DFT results

GGA-PBEsol gives AuAl (space group P21/m) a cell volume V (Z = 4) of 135.0 Å³.
Stillinger-Weber (force field) gives Cd5S2Te3 (space group Imm2) a conventional cell volume of 600.9 Å³ and a number of atoms in the cell of 20.
HSE predicts that CsNa2As (space group Fm-3m) has a cell volume of 460.7 Å³ and a number of formula units Z of 4.
r²SCAN predicts that CdZnHf4N3 (space group P3m1) has a conventional cell volume of 129.2 Å³ and a number of formula units Z of 1.
GGA-PBEsol gives LaYSbBi (space group Cm) a cell volume (8 atoms) of 255.0 Å³.
GGA-PBE predicts that rutile ruthenia has a unit cell volume of 63.89 Å³ and a number of formula units Z of 2.
GGA-PBEsol predicts that Sr2Ni4SiGe (space group P21/m) has a unit cell volume (16 atoms) of 293.6 Å³ and a volume per atom of 18.35 Å³.
GGA-PBEsol gives CrRu2ZnN (space group P4/mmm) a unit-cell volume (5 atoms) of 60.04 Å³ and a volume per atom of 12.01 Å³.
HSE predicts that ZrRuRhZn (space group Pmmm) has a volume of the unit cell (4 atoms) of 60.50 Å³ and a volume per atom of 15.12 Å³.
r2SCAN+U gives vanadium(III) borate (space group P21/m) a unit-cell volume (10 atoms) of 94.70 Å³ and a volume per atom of 9.470 Å³.
r²SCAN gives KLiPtF6 (space group P312) a cell volume of 138.0 Å³ and a number of formula units Z of 1.
GGA-PBEsol gives SrCd2As2 (space group P-3m1) a unit cell volume (Z = 1) of 125.0 Å³.